Calculated properties

| formula | space group | functional | result |
|---|---|---|---|
| Ba-Au-Ga compound BaAuGa3 | No. 107 | r2SCAN-L | cell volume (Z = 2) 229.9 Å³ |
| CoICl | Pna21 | r2SCAN+U | cell volume V 405.8 Å³; number of formula units Z 4; volume per atom 33.82 Å³ |